* alpha-Al<sub>2</sub>O<sub>3</sub>, Zr-for-Al substitution adjacent to a C-for-Al substitution: r²SCAN (remark: C_Al–Zr_Al(-3) has rearranged away from the named sites; the host may rearrange around C_Al–Zr_Al(-3); C_Al–Zr_Al(-4) has rearranged away from the named sites; the host may rearrange around C_Al–Zr_Al(-4)) ε(3−/4−) − E<sub>v</sub> 5.38 eV
* R-3m RbPrSe2(10-14) on I4/mmm SnF4(001): r2SCAN+rVV10 work of separation (WoS) 0.395 J/m², shortest film–substrate distance 2.59 Å, potential step due to the interface dipole -2.12 eV